DFT results

Calculations on Ba3CaSn2O6 (P-3m1, trigonal) with r2SCAN meta-GGA yield a bulk modulus of 67 GPa.
Calculations on Ta2Nb5Pd (I4/mmm, tetragonal) with r2SCAN meta-GGA yield a bulk modulus of 192 GPa.